When MoNi$_9$Al$_2$ (P4/mmm) is calculated with r²SCAN, the energy above hull is 0.0 meV/atom, the cohesive energy is 4.86 eV/atom, the states at Fermi level is 0.36 per eV per atom, the unenhanced Sommerfeld coefficient is 10.3 mJ/(mol K²) and the density is 8.42 g/cm³.
We ran r²SCAN on ordered YAs$_{0.8}$P$_{0.2}$ (I4/m) and found that its energy above hull is 3 meV/atom, its cohesive energy is 5.37 eV/atom, its states at Fermi level is 0.08 per eV per atom, its unenhanced Sommerfeld coefficient is 0.36 mJ/(mol K²) and its density is 5.29 g/cm³.
We ran r²SCAN on La$_5$RuAg$_4$ (P4/mmm) and found that its energy above hull is 59 meV/atom, its cohesive energy is 3.98 eV/atom, its states at Fermi level is 0.81 per eV per atom, its unenhanced Sommerfeld coefficient is 19.0 mJ/(mol K²) and its density is 7.66 g/cm³.
When WMo$_2$MnB$_4$ (Amm2) is calculated with r²SCAN, the energy above hull is 24 meV/atom, the cohesive energy is 6.36 eV/atom, the states at Fermi level is 0.37 per eV per atom, the unenhanced Sommerfeld coefficient is 6.96 mJ/(mol K²), the density is 9.87 g/cm³ and the formation energy with spin-orbit coupling is -0.452 eV/atom.
When ordered Zr$_2$Te$_{2.5}$Se$_{0.5}$ (C2/m) is calculated with r2SCAN+rVV10, the energy above hull is 77 meV/atom, the cohesive energy is 5.02 eV/atom, the states at Fermi level is 0.32 per eV per atom, the unenhanced Sommerfeld coefficient is 3.70 mJ/(mol K²), the density is 6.61 g/cm³ and the formation energy with spin-orbit coupling is -1.097 eV/atom.
We ran r²SCAN on ordered Ba$_{0.5}$Sr$_{0.5}$RhSn (P4mm) and found that its energy above hull is 29 meV/atom, its cohesive energy is 4.20 eV/atom, its states at Fermi level is 0.92 per eV per atom, its unenhanced Sommerfeld coefficient is 6.48 mJ/(mol K²), its density is 6.67 g/cm³ and its formation energy with spin-orbit coupling is -0.656 eV/atom.
We ran r²SCAN on LaNi6Ge4 (P-6m2) and found that its energy above hull is 42 meV/atom, its cohesive energy is 4.74 eV/atom, its states at Fermi level is 0.59 per eV per atom, its unenhanced Sommerfeld coefficient is 15.3 mJ/(mol K²) and its density is 8.44 g/cm³.
When Zr$_8$Al$_2$C$_3$N$_3$ (P-3m1) is calculated with r²SCAN, the energy above hull is 62 meV/atom, the cohesive energy is 6.85 eV/atom, the states at Fermi level is 0.28 per eV per atom, the unenhanced Sommerfeld coefficient is 10.7 mJ/(mol K²) and the density is 6.06 g/cm³.
We ran r²SCAN on CaYIn$_4$O$_8$ (R3m) and found that its energy above hull is 99 meV/atom, its cohesive energy is 5.03 eV/atom, its states at Fermi level is 0.11 per eV per atom, its unenhanced Sommerfeld coefficient is 3.5 mJ/(mol K²) and its density is 5.81 g/cm³.
When La$_2$NiSb$_2$ (P6$_3$/mmc) is calculated with r2SCAN+rVV10, the energy above hull is 45 meV/atom, the cohesive energy is 4.96 eV/atom, the states at Fermi level is 0.16 per eV per atom, the unenhanced Sommerfeld coefficient is 1.90 mJ/(mol K²), the density is 6.93 g/cm³ and the formation energy with spin-orbit coupling is -1.173 eV/atom.
When Ba$_3$PtAg$_2$ (P2/m) is calculated with r²SCAN, the energy above hull is 107 meV/atom, the cohesive energy is 3.32 eV/atom, the states at Fermi level is 0.63 per eV per atom, the unenhanced Sommerfeld coefficient is 8.94 mJ/(mol K²), the density is 6.33 g/cm³ and the formation energy with spin-orbit coupling is -0.374 eV/atom.
When Rb$_5$KF$_5$ (C2/m) is calculated with r2SCAN+rVV10, the energy above hull is 66 meV/atom, the cohesive energy is 3.46 eV/atom, the states at Fermi level is 0.10 per eV per atom, the unenhanced Sommerfeld coefficient is 2.5 mJ/(mol K²) and the density is 3.48 g/cm³.
When Ba$_3$Ru$_4$Ga$_4$ (I-43m) is calculated with r²SCAN, the energy above hull is 75 meV/atom, the cohesive energy is 4.15 eV/atom, the states at Fermi level is 0.30 per eV per atom, the unenhanced Sommerfeld coefficient is 7.8 mJ/(mol K²) and the density is 7.33 g/cm³.
We ran r²SCAN on LaAg$_6$Zn$_2$ (P4/mmm) and found that its energy above hull is 26 meV/atom, its cohesive energy is 2.83 eV/atom, its states at Fermi level is 0.43 per eV per atom, its unenhanced Sommerfeld coefficient is 9.18 mJ/(mol K²) and its density is 8.80 g/cm³.
We ran r²SCAN on La$_2$RuIrB$_2$N$_2$ (P-4m2) and found that its energy above hull is 8 meV/atom, its cohesive energy is 6.54 eV/atom, its states at Fermi level is 0.30 per eV per atom, its unenhanced Sommerfeld coefficient is 5.68 mJ/(mol K²), its density is 9.12 g/cm³ and its formation energy with spin-orbit coupling is -1.131 eV/atom.
When Ag$_6$RhBr$_{12}$ (R-3) is calculated with r2SCAN+rVV10, the energy above hull is 32 meV/atom, the cohesive energy is 2.62 eV/atom, the states at Fermi level is 0.44 per eV per atom, the unenhanced Sommerfeld coefficient is 19.9 mJ/(mol K²) and the density is 5.71 g/cm³.
We ran r²SCAN on PtAuGa$_2$ (C2/m) and found that its energy above hull is 27 meV/atom, its cohesive energy is 4.15 eV/atom, its states at Fermi level is 0.34 per eV per atom, its unenhanced Sommerfeld coefficient is 3.24 mJ/(mol K²), its density is 12.32 g/cm³ and its formation energy with spin-orbit coupling is -0.449 eV/atom.
We ran r²SCAN on Ti$_4$N$_3$ (C2/m) and found that its energy above hull is 80 meV/atom, its cohesive energy is 6.42 eV/atom, its states at Fermi level is 0.38 per eV per atom, its unenhanced Sommerfeld coefficient is 6.16 mJ/(mol K²) and its density is 5.16 g/cm³.
When MoSi2-type Zr$_2$Pd is calculated with r²SCAN, the energy above hull is 0.0 meV/atom, the cohesive energy is 5.65 eV/atom, the states at Fermi level is 0.61 per eV per atom, the unenhanced Sommerfeld coefficient is 4.32 mJ/(mol K²) and the density is 7.99 g/cm³. Experiment gives Zr2Pd (amorphous) a density of 7.85 g/cm³ (melt-spun metallic glass, nominal composition).
We ran r²SCAN on TaNi4Ga (C2/m) and found that its energy above hull is 84 meV/atom, its cohesive energy is 5.18 eV/atom, its states at Fermi level is 0.43 per eV per atom, its unenhanced Sommerfeld coefficient is 6.06 mJ/(mol K²), its density is 11.12 g/cm³ and its formation energy with spin-orbit coupling is -0.282 eV/atom.
When Ti$_3$Cu$_2$Ga$_4$ (C2/m) is calculated with r²SCAN, the energy above hull is 7 meV/atom, the cohesive energy is 4.10 eV/atom, the states at Fermi level is 0.46 per eV per atom, the unenhanced Sommerfeld coefficient is 9.63 mJ/(mol K²) and the density is 6.92 g/cm³.
When SrIr$_2$Sb$_2$ (P4/nmm) is calculated with r²SCAN, the energy above hull is 24 meV/atom, the cohesive energy is 4.81 eV/atom, the states at Fermi level is 0.42 per eV per atom, the unenhanced Sommerfeld coefficient is 4.95 mJ/(mol K²), the density is 10.74 g/cm³ and the formation energy with spin-orbit coupling is -0.562 eV/atom.
We ran r²SCAN on Gd$_4$Ni$_2$Zn$_3$ (P2/m) and found that its energy above hull is 24 meV/atom, its cohesive energy is 3.65 eV/atom, its states at Fermi level is 0.58 per eV per atom, its unenhanced Sommerfeld coefficient is 12.24 mJ/(mol K²) and its density is 8.32 g/cm³.
When CaRuSn$_2$ (Cmcm) is calculated with r²SCAN, the energy above hull is 14 meV/atom, the cohesive energy is 4.16 eV/atom, the states at Fermi level is 0.51 per eV per atom, the unenhanced Sommerfeld coefficient is 4.84 mJ/(mol K²), the density is 7.03 g/cm³ and the formation energy with spin-orbit coupling is -0.431 eV/atom.
We ran r²SCAN on YRhC$_2$ (Amm2) and found that its energy above hull is 13 meV/atom, its cohesive energy is 6.63 eV/atom, its states at Fermi level is 0.18 per eV per atom, its unenhanced Sommerfeld coefficient is 1.72 mJ/(mol K²) and its density is 6.72 g/cm³.
When V3FeRu (C2/m) is calculated with r²SCAN, the energy above hull is 97 meV/atom, the cohesive energy is 5.19 eV/atom, the states at Fermi level is 0.74 per eV per atom, the unenhanced Sommerfeld coefficient is 8.70 mJ/(mol K²) and the density is 7.96 g/cm³.
We ran r²SCAN on InSnO$_2$ (R-3m) and found that its energy above hull is 107 meV/atom, its cohesive energy is 4.24 eV/atom, its states at Fermi level is 0.12 per eV per atom, its unenhanced Sommerfeld coefficient is 1.12 mJ/(mol K²), its density is 6.98 g/cm³ and its formation energy with spin-orbit coupling is -1.394 eV/atom.
We ran r²SCAN on Pd3Te2 (P21/m) and found that its energy above hull is 85 meV/atom, its cohesive energy is 3.68 eV/atom, its states at Fermi level is 0.51 per eV per atom, its unenhanced Sommerfeld coefficient is 5.95 mJ/(mol K²), its density is 8.88 g/cm³ and its formation energy with spin-orbit coupling is -0.303 eV/atom. When Pd3Te2 (Rh3Te2 type, Cmcm) is measured, the density is 9.87 g/cm³ (X-ray density, X-ray diffraction).
When Ti$_{11}$Ir$_4$Zn$_9$ (Cmmm) is calculated with r²SCAN, the energy above hull is 45 meV/atom, the cohesive energy is 4.37 eV/atom, the states at Fermi level is 0.44 per eV per atom, the unenhanced Sommerfeld coefficient is 25.0 mJ/(mol K²), the density is 8.35 g/cm³ and the formation energy with spin-orbit coupling is -0.482 eV/atom.
When Ru2HfSi (P4/mmm) is calculated with r²SCAN, the energy above hull is 70 meV/atom, the cohesive energy is 6.68 eV/atom, the states at Fermi level is 0.07 per eV per atom, the unenhanced Sommerfeld coefficient is 0.64 mJ/(mol K²), the density is 11.68 g/cm³ and the formation energy with spin-orbit coupling is -0.778 eV/atom.
We ran r²SCAN on BaAu$_6$Zn (R-3m) and found that its energy above hull is 72 meV/atom, its cohesive energy is 3.36 eV/atom, its states at Fermi level is 0.27 per eV per atom, its unenhanced Sommerfeld coefficient is 5.04 mJ/(mol K²), its density is 12.78 g/cm³ and its formation energy with spin-orbit coupling is -0.348 eV/atom.
When silicon telluride (Si2Te3) (P-31m) is calculated with r2SCAN+rVV10, the energy above hull is 97 meV/atom, the cohesive energy is 3.43 eV/atom, the states at Fermi level is 0.41 per eV per atom, the unenhanced Sommerfeld coefficient is 4.80 mJ/(mol K²), the density is 5.15 g/cm³ and the formation energy with spin-orbit coupling is 0.006 eV/atom. When Si2Te3 (P-31c) is measured, the formation enthalpy is -18.3 kcal/mol, or -0.159 eV/atom (mass spectrometry of vapour). When Si2Te3 (hexagonal, P-31c) is measured, the density is 4.5 g/cm³.